{"compound": "IrSb2", "space_group": "P2_1/c", "method": "r2SCAN", "volume of the conventional unit cell (Z = 4) [Å³]": 268.4}
{"compound": "SnGe2Pb2", "space_group": "Cm", "method": "HSE06", "cell volume V [Å³]": 642.5, "number of atoms in the cell": 20}
{"compound": "Ru2MgY2", "space_group": "Immm", "method": "r2SCAN", "volume of the conventional unit cell (10 atoms) [Å³]": 210.9}
{"compound": "Ir6AcSi4", "space_group": "P-6m2", "method": "r2SCAN", "volume of the unit cell (11 atoms) [Å³]": 168.1}
{"compound": "Sc4YN5", "space_group": "C2/m", "method": "r2SCAN", "unit cell volume (80 atoms) [Å³]": 963.2}
{"compound": "CdBeS2", "space_group": "P41212", "method": "r²SCAN+rVV10", "conventional cell volume (Z = 4) [Å³]": 313.3, "volume per atom [Å³]": 19.58}
{"compound": "TiSi6B4H16F24", "space_group": "C2", "method": "r²SCAN+rVV10", "conventional cell volume (Z = 2) [Å³]": 1239, "volume per atom [Å³]": 12.15}
{"compound": "PtK2S2", "space_group": "Immm", "method": "HSE06", "conventional cell volume [Å³]": 244.1, "number of formula units Z": 2, "volume per atom [Å³]": 24.41}
{"compound": "In2S3", "space_group": "R-3c", "method": "PET-OMAD-S (machine-learned potential)", "unit-cell volume (hexagonal axes, 30 atoms) [Å³]": 659.5}
{"compound": "B1 BaSe", "method": "PBEsol", "unit-cell volume (8 atoms) [Å³]": 284.1}
{"compound": "D019 Al3Y", "method": "LDA", "unit cell volume [Å³]": 149.0, "number of formula units Z": 2, "volume per atom [Å³]": 18.63}
{"compound": "WTa2O6", "space_group": "C2/m", "method": "PET-OMat-S (machine-learned potential)", "remark": "doubtful", "unit cell volume [Å³]": 222.1, "number of formula units Z": 2, "volume per atom [Å³]": 12.34}
{"compound": "Co2NbSi", "space_group": "Cmc21", "method": "r2SCAN", "volume of the conventional unit cell (Z = 40) [Å³]": 2019}
{"compound": "MoWSi4", "space_group": "P4/nmm", "method": "r2SCAN", "unit cell volume [Å³]": 160.6, "number of atoms in the cell": 12, "volume per atom [Å³]": 13.39}
{"compound": "Nb2FeGe4", "space_group": "Cmcm", "method": "PBE", "unit-cell volume (28 atoms) [Å³]": 453.0, "volume per atom [Å³]": 16.18}
{"compound": "Al3GaInSb5", "space_group": "Cm", "method": "PBEsol", "unit cell volume (20 atoms) [Å³]": 603.0}
{"compound": "AuPd2Ca3", "space_group": "P4/mmm", "method": "MACE-MPA-0 (machine-learned potential)", "cell volume V (6 atoms) [Å³]": 135.9, "volume per atom [Å³]": 22.65}
{"compound": "Al2Ga2B3N7", "space_group": "Imm2", "method": "PBEsol", "unit-cell volume (28 atoms) [Å³]": 239.4}
{"compound": "vacancy-ordered double perovskite PtRb2I6", "method": "SevenNet-0+D3(BJ) (machine-learned potential)", "volume of the unit cell [Å³]": 1370, "number of formula units Z": 4}
{"compound": "Al2Ga4BAs7", "space_group": "R3m", "method": "GFN1-xTB (tight binding)", "cell volume (hexagonal axes) [Å³]": 913.3, "number of formula units Z": 3}
{"compound": "double perovskite Cs2AgInF6", "space_group": "Fm-3m", "method": "PET-OMAD-S (machine-learned potential)", "conventional cell volume (Z = 4) [Å³]": 731.3}
{"compound": "Al4Ir6Rh3Ag3", "space_group": "Cm", "method": "r2SCAN", "unit cell volume [Å³]": 465.5, "number of atoms in the cell": 32}
{"compound": "FeBi2ScO6", "space_group": "R-3", "method": "MACE-MPA-0 (machine-learned potential)", "volume of the conventional unit cell (hexagonal axes, Z = 3) [Å³]": 409.8}
{"compound": "Au3RhMg2", "space_group": "Pm", "method": "r2SCAN", "unit cell volume (Z = 1) [Å³]": 100.2}